- TiSnS2Se2 [C2/m, no. 12]: LDA unit cell volume 252.3 Å³, number of formula units Z 2, volume per atom 21.02 Å³